RbPHSe3 [C2/m, No. 12]
functional: r2SCAN+rVV10
electron density of states mass: 0.57 m_e
effective density of conduction states at 300 K: 1.1e+19 per cm³
distance to the next conduction band: 0.09 eV
hole mass: 0.92 m_e
hole density of states mass: 2.0 m_e
effective density of valence states at 300 K: 7.3e+19 per cm³

NiPd [Pmma]
functional: r²SCAN
net magnetic moment: 0.6 μB per atom

SrCaP2 [P-62m]
functional: r²SCAN
remark: signs depend on the cell's orientation
second-harmonic coefficient (d11): 3.36 pm/V

AcCoO3 [C2/c, No. 15]
functional: r2SCAN+U
largest altermagnetic splitting: 0.42 eV
mean altermagnetic splitting: 0.101 eV
lead of the best altermagnetic order over the best other: 0.0 meV per magnetic atom

Mg2NbMoO6 [R3, No. 146], temp. 300 K
functional: r2SCAN+U
cubic forces at classical thermal displacements percent of harmonic: 15
four phonon percent of heat carrying phonons scattering: 5
tunnelling percent of conductivity: 4

Ba10Ge7O3 [P-6m2, No. 187]
functional: r²SCAN
field gradient Vzz (O): -2.25 ×10²¹ V/m²
field gradient's asymmetry (O): 0.79
quadrupole coupling size (O): 1.39 MHz
highest NQR line (O): 0.382 MHz

Ba2GeO4 [P21/c, No. 14], Ho_Ba center, at (0.04, -0.0, 0.3), Wyckoff 4e, for the growth condition that minimizes the defect's E_f
functional: r2SCAN with HSE06 band edges
formation energy with Fermi level in mid gap: 0.08 eV

La3Ga2AlO9 [P-3m1, No. 164]
functional: HSE06
theoretical least direct gap: 5.00 eV
theoretical band gap with spin-orbit coupling: 4.75 eV